Computed values

EAM (force field) predicts that cubic AgCu2Ni [F-43m] has a conventional cell volume of 216.3 Å³, a number of formula units Z of 4 and a volume per atom of 13.52 Å³.